Calculated properties

Formula	Space group	Method	Result
Ni2LaN2	I-4m2, #119	r2SCAN	unit cell volume (20 atoms) 289.8 Å³
V10Mg11O21	C2/m, #12	r2SCAN	cell volume 806.4 Å³; number of formula units Z 2
m-GaTe	-	PBE	volume of the unit cell 826.3 Å³; number of atoms in the cell 24
Si4Ge2SnC	Cm, #8	PET-OMat-S (machine-learned potential)	volume of the conventional unit cell (Z = 2) 329.0 Å³; volume per atom 20.56 Å³
In4SbTe3	Pm-3m, #221	r2SCAN+rVV10	conventional cell volume 232.1 Å³; number of atoms in the cell 8
SnPbS3	R3m, #160	LDA	conventional cell volume (hexagonal axes) 338.1 Å³; number of formula units Z 3
MgY2O4	I4/mmm	r2SCAN	cell volume V 166.6 Å³; number of formula units Z 2
H-phase AlTi2N	-	HSE12s	cell volume 102.5 Å³; number of atoms in the cell 8
BeHg5Se5Te	Pmm2, #25	GAM	unit cell volume 372.8 Å³; number of atoms in the cell 12
TaGaO2	R-3m	SG4	cell volume (hexagonal axes, Z = 3) 151.7 Å³; volume per atom 12.65 Å³
Ag4Lu4O9	Cm, #8	r2SCAN	unit cell volume 499.1 Å³; number of atoms in the cell 34
TiHfN2	R-3m, #166	r2SCAN	unit-cell volume (hexagonal axes) 127.2 Å³; number of formula units Z 3